{"formula": "CaNiCu11", "sg": "C2/m", "xc": "DFT-r2SCAN", "⟨V_Bader⟩(Ca) [Å^3]": 12.5, "⟨V_Bader⟩(Ni) [Å^3]": 12.5, "⟨V_Bader⟩(Cu) [Å^3]": 12.9}